{"formula": "SnBi2AgTlSe2S3", "sg": "P3m1, No. 156", "xc": "DFT-HSE06", "computed band gap [eV]": 0.5}
{"formula": "BaMo/a-HfO2", "xc": "DFT-r2SCAN", "remark": "a learned potential made the glass; this method failed a lab check: effective work function on HfO₂", "Φ_m,eff [eV]": 3.31}
{"formula": "Al2Zn15Sc2", "sg": "R-3m, No. 166", "xc": "DFT-r2SCAN", "average partial charge on scandium by Bader partitioning [e]": 1.51, "average partial charge on zinc by Bader partitioning [e]": -0.26, "average partial charge on aluminum by Bader partitioning [e]": 0.43}
{"formula": "URhNaS3", "sg": "Cmcm, No. 63", "xc": "DFT-r2SCAN", "magnetic moment [μB/atom]": 0.0}
{"formula": "ordered In0.875Ga0.125Se", "sg": "R3m, No. 160", "case": "atomically thin sheet, 1 layer", "xc": "r2SCAN+rVV10", "cleavage energy E_cl [J/m^2]": 0.3}
{"formula": "CuLuAsO", "sg": "P4/nmm, No. 129", "xc": "DFT-r2SCAN", "bulk modulus B_0 [GPa]": 92}
{"formula": "NaLa2C3O9F", "sg": "P-6m2, No. 187", "xc": "DFT-r2SCAN", "remark": "signs depend on the cell's orientation", "NLO coefficient d22 [pm/V]": 4.28}
{"formula": "CrYO4F", "sg": "C2/m, No. 12", "xc": "DFT-r2SCAN", "modulus of rigidity (G) [GPa]": 28, "modulus of elasticity in tension [GPa]": 75}
{"formula": "ReSrGe", "sg": "P4/nmm, No. 129", "xc": "GAM", "DOS near E_F (about ±0.2 eV) [states/eV per atom]": 1.112}
{"formula": "alpha-CF4", "case": "at 1 GPa", "xc": "HSE06+BSE", "exciton binding energy (lowest direct state) [eV]": 3.380, "energy of the first bright exciton [eV]": 9.775, "RI at 589 nm (incl. excitons)": 1.365}
{"formula": "CdSiP2 chalcopyrite", "case": "Ni atom occupying a Si lattice site (NiSi), 1 in 8", "xc": "DFT-HSE06", "computed largest spacing between adjacent energy levels near the Fermi level [eV]": 1.098, "computed HOMO-LUMO gap [eV]": 0.000, "observed": "undoped CdSiP2 (chalcopyrite, I-42d): band gap = 2.2 eV (298 K)"}
{"formula": "PdBiSbO6", "sg": "P-31c, No. 163", "xc": "DFT-r2SCAN", "VB1–VB2 splitting [eV]": 0.16}
{"formula": "Al6Hf2Ge", "sg": "C2/m, No. 12", "xc": "DFT-r2SCAN", "spectral width of the hyperbolic regime [eV]": 0.00, "mean interband ε″ (800–2500 nm)": 53}
{"formula": "wurtzite MgSe", "sg": "P63mc, No. 186", "case": "+2% biaxial strain in the (0001) plane", "xc": "evGW0@PBEsol", "computed minimum direct energy gap [eV]": 4.106, "observed": "unstrained MgSe (zinc blende, F-43m): band gap = 4.05 eV (300 K)"}
{"formula": "Sr2PtHfO6", "sg": "P21/c", "xc": "DFT-r2SCAN", "stiffness matrix element C46 [GPa]": -4.5}
{"formula": "Ti3VN4", "sg": "Pm-3m", "xc": "DFT-r2SCAN", "modulus of rigidity (G) [GPa]": 202, "modulus of elasticity in tension [GPa]": 491, "Poisson coefficient": 0.22, "calculated density [g cm⁻³]": 5.54, "bulk modulus −V(∂P/∂V) [GPa]": 289, "A_U": 0.12}
{"formula": "Y2CeNa3S6", "sg": "C2/m, No. 12", "xc": "DFT-r2SCAN", "electron effective mass [m0]": 0.83}
{"formula": "gamma-In2Se3", "xc": "r2SCAN + SOC", "S (undoped, τ ∝ 1/DOS, 900 K) [μV/K]": -802}
{"formula": "Ag2SrNa2As2", "sg": "R-3m, No. 166", "xc": "DFT-r2SCAN", "density of states at the Fermi level [per eV per atom]": 0.005}
{"formula": "HgCd2O3", "sg": "R-3m", "case": "Hg vacancy", "xc": "r2SCAN with HSE06 band edges", "remark": "further charges may be stable", "zero-phonon line energy E_ZPL for capture of an electron by the defect with charge +2 [eV]": 0.97, "classical ΔE_b for nonradiative electron capture at charge +2 [eV]": 0.04}
{"formula": "interface between a-Zr0.8La0.2O1.38N0.35 and GaN", "xc": "r2SCAN with hybrid band edges", "remark": "a learned potential made the glass; this method failed a lab check: barrier for electrons", "electron injection barrier [eV]": 1.048}
{"formula": "ErAsTe", "sg": "Pnma", "case": "(102) surface", "xc": "r2SCAN+rVV10", "remark": "may be polar", "surface energy per unit area [J/m^2]": 0.9}
{"formula": "KGdB4H16", "sg": "P21/c, No. 14", "xc": "r2SCAN shifted to the HSE06 gap", "absorption threshold for vertical transitions at α = 1 μm⁻¹ [eV]": 6.00, "computed E_onset − E_g [eV]": 0.16, "absorption threshold for vertical transitions at α = 10 μm⁻¹ [eV]": 6.76, "direct contribution to the absorption coefficient at 589 nm [per μm]": 0.00, "theoretical maximum power conversion efficiency of a 0.5 μm thick solar cell from direct absorption [%]": 0.0}
{"formula": "Al2Co3W", "sg": "P4/mmm, No. 123", "xc": "DFT-r2SCAN", "bulk modulus B_0 [GPa]": 179}